DFT results

Calculations on neutral interstitial O (O<sub>i</sub>) in Cd<sub>2</sub>InO<sub>6</sub>Sb [#146] (30 atoms per supercell) with DFT (r2SCAN) yield a maximum host-atom displacement of 0.510 Å.